## CaZr2Ir2 (I4/mmm)
r2SCAN meta-GGA results
conventional cell volume: 224.1 Å³
number of atoms in the cell: 10

## SnSc₃S₆ (R3̄, no. 148)
r2SCAN meta-GGA results
conventional cell volume (hexagonal axes): 1343 Å³
number of formula units Z: 6
volume per atom: 22.38 Å³

## GaIn3O6 (R-3)
r2SCAN meta-GGA results
volume of the unit cell (hexagonal axes): 371.6 Å³
number of formula units Z: 3

## CdPb₃Se₄ (Pm3̄m, no. 221)
r2SCAN+rVV10 results
conventional cell volume (Z = 1): 219.4 Å³
volume per atom: 27.43 Å³

## In₂PtBa₂ (C2/m, no. 12)
r2SCAN meta-GGA results
cell volume: 658.0 Å³
number of formula units Z: 4

## hexagonal diamond Si
DFT-LDA results
unit cell volume: 78.92 Å³
number of atoms in the cell: 4

## AlInP₂ (P4̄m2, no. 115)
BLYP results
conventional cell volume: 196.2 Å³
number of formula units Z: 2

## Ga₂In₂SbP₃ (Cmm2, no. 35)
r2SCAN meta-GGA results
unit cell volume: 399.7 Å³
number of atoms in the cell: 16

## TaLiO₃ (R3̄c, no. 167)
MACE-MPA-0 (machine-learned potential) results
volume of the unit cell (hexagonal axes): 328.5 Å³
number of formula units Z: 6

## W3Mo2N5 (P-6m2)
DFT (PBEsol) results
volume of the unit cell: 100.4 Å³
number of atoms in the cell: 10

## AlCo₂Nb (P4/mmm, no. 123)
rSCAN results
volume of the unit cell (Z = 1): 50.09 Å³

## BaAgAs (P6̄m2, no. 187)
DFT (PBEsol) results
volume of the unit cell (3 atoms): 80.49 Å³

## In4AlSb4As (P1)
DFT (PBE) results
conventional cell volume: 336.1 Å³
number of atoms in the cell: 10
volume per atom: 33.61 Å³

## Ag2HgSiS2Se2 (Fmm2)
PET-MAD-S 1.6+D3(BJ) (machine-learned potential) results
unit cell volume (32 atoms): 758.7 Å³
volume per atom: 23.71 Å³

## SnIn₂ (Fm3̄m, no. 225)
r2SCAN meta-GGA results
unit cell volume (Z = 4): 369.2 Å³

## ZnNi₂Gd₂ (Immm, no. 71)
r2SCAN meta-GGA results
unit-cell volume (Z = 2): 185.0 Å³
volume per atom: 18.50 Å³